## hcp Lu
PBEsol results
c13: 23.49 GPa
c33: 101.6 GPa
c44: 34.66 GPa
direction-averaged Drude plasma frequency: 4.393 eV
in-plane Drude plasma frequency: 3.721 eV
Drude plasma energy ħω_p along the c axis: 5.495 eV
experiment: C13 28 GPa (hcp, single crystal, 300 K, adiabatic), C33 80.9 GPa (single crystal), C44 26.79 GPa (hcp, single crystal, 300 K, adiabatic)

## ordered Mg₀.₅Zn₀.₅Se (P3m1, no. 156)
PBEsol results
c13: 37.25 GPa
c33: 96.53 GPa
c44: 15.25 GPa
Poisson's ratio (Hill): 0.346
longitudinal acoustic velocity (polycrystalline average): 4.354 km s⁻¹
transverse acoustic velocity v_T in polycrystalline form: 2.114 km s⁻¹

## NbVN2 (P3m1)
PBEsol results
c13: 209.4 GPa
c33: 497.6 GPa
c44: 31.96 GPa

## TaNb₂ (I4/mmm, no. 139), in the unit cell of TaMo₂
r2SCAN results
c13: 202.6 GPa
c33: 371.0 GPa
c44: 42.44 GPa
direction-averaged Drude plasma frequency: 9.001 eV
in-plane Drude plasma frequency: 9.326 eV
Drude plasma energy ħω_p along the c axis: 8.311 eV